First-principles data

WC gives Ag$_2$AuCu$_5$ (space group Imma) (remark: doubtful: it includes the strain energy of another functional's geometry) a total-energy difference E − E(ordered Cmmm) of -9.365 meV/atom. LAK predicts that Sr2Ni4Mg3Zn3 (space group P2/m) (remark: doubtful: it includes the strain energy of another functional's geometry) has a total-energy difference E − E(ordered Cmmm) of -13.79 meV/atom.